Q: What does r2SCAN shifted to the HSE06 gap with spin–orbit coupling give for trigonal CsYMgI6 in P312, trigonal?
A: The refractive index for 589 nm light polarised normal to the c axis is 1.94 and the refractive index at 589 nm for light polarized along c is 1.91.

Q: What does r2SCAN shifted to the HSE06 gap give for monoclinic Cs3CuCd2F9 in C2/m, monoclinic?
A: The n (λ = 589 nm, E at 27° to c) is 1.56, the refractive index n along [010] at λ = 589 nm is 1.56 and the principal refractive index at 589 nm (28° from a) is 1.57.

Task: estimate the r2SCAN+rVV10 shifted to the HSE06 gap result for ZrH2I2Br2 in C2/m.
Answer: refractive index at 589 nm for light polarized along c 2.31, RI (589 nm, ⊥ bc plane) 2.41 and refractive index n along [010] at λ = 589 nm 3.13

Task: estimate the r2SCAN shifted to the HSE06 gap result for trigonal BiGaWO6 in P-31c, trigonal.
Answer: refractive index for 589 nm light polarised normal to the c axis 2.48 and refractive index at 589 nm for light polarized along c 2.53

Task: estimate the r2SCAN shifted to the HSE06 gap result for orthorhombic Rb2LiAuH4 in Fddd, orthorhombic.
Answer: a-axis refractive index at 589 nm 2.13, refractive index n along [010] at λ = 589 nm 1.98 and refractive index at 589 nm for light polarized along c 1.93

Q: What does r2SCAN+rVV10 shifted to the HSE06 gap give for monoclinic Sr3Se2I2 in C2/m, monoclinic?
A: The n (λ = 589 nm, E at 42° to c) is 2.06, the principal refractive index at 589 nm (34° from a) is 2.08 and the refractive index n along [010] at λ = 589 nm is 2.08.

Task: estimate the r2SCAN+rVV10 shifted to the HSE06 gap result for Sr2ZnZrSe5 in Cmc21.
Answer: a-axis refractive index at 589 nm 3.35, refractive index n along [010] at λ = 589 nm 3.06 and refractive index at 589 nm for light polarized along c 2.88

Task: estimate the r2SCAN shifted to the HSE06 gap result for rhombohedral Cu4GeP10 in R3m, rhombohedral.
Answer: refractive index for 589 nm light polarised normal to the c axis 4.28 and refractive index at 589 nm for light polarized along c 4.51

Q: What does r2SCAN+rVV10 shifted to the HSE06 gap give for monoclinic CsIn4Cl5 in C2/m, monoclinic?
A: The n (λ = 589 nm, E at 45° to c) is 2.25, the refractive index n along [010] at λ = 589 nm is 2.27 and the principal refractive index at 589 nm (17° from a) is 2.29.

Task: estimate the r2SCAN+rVV10 shifted to the HSE06 gap result for CaBr2·2H2O in C2/m.
Answer: refractive index n along [010] at λ = 589 nm 1.63, n (λ = 589 nm, E at 41° to c) 1.64 and principal refractive index at 589 nm (49° from a) 1.72

Q: What does r2SCAN shifted to the HSE06 gap give for monoclinic YSnF7 in P2_1/c, monoclinic?
A: The n (λ = 589 nm, E at 17° to c) is 1.46, the refractive index n along [010] at λ = 589 nm is 1.46 and the principal refractive index at 589 nm (11° from a) is 1.47.

Task: estimate the r2SCAN+rVV10 shifted to the HSE06 gap result for rhombohedral LiTlAg2Br6 in R3, rhombohedral.
Answer: refractive index for 589 nm light polarised normal to the c axis 2.48 and refractive index at 589 nm for light polarized along c 2.57